Calculated properties

r2SCAN predicts that TiCu₂Al₅ [I4/mmm] has a bulk modulus of 124 GPa.
r2SCAN gives Ca2CoZnN [P4/mmm] a bulk modulus of 70 GPa.
r2SCAN predicts that 3R-zirconium dichloride has a bulk modulus of 27 GPa.
r²SCAN+rVV10 gives BiGaSe [P3m1] a bulk modulus of 32 GPa.
r2SCAN predicts that Ba₆Ni₅O₁₅ [R32] has a bulk modulus of 109 GPa.
PBEsol predicts that Pd2SiGe2 [Cm] has a bulk modulus of 112 GPa.
r2SCAN predicts that YRh₂Ga₂ [P4/nmm] has a bulk modulus of 137 GPa.
r²SCAN+U gives Ga₂AlVO₆ [C2/c] a bulk modulus of 197 GPa.
PET-MAD-S 1.6 (machine-learned potential) predicts that TaNbAsN [Cm] has a bulk modulus of 216 GPa.
r2SCAN predicts that MgNi₇B₃ [I4₁/amd] has a bulk modulus of 220 GPa.
r2SCAN gives La₈PtGa₂ [C2/m] a bulk modulus of 40 GPa.
r2SCAN gives La2Ir7 [R-3m] a bulk modulus of 211 GPa.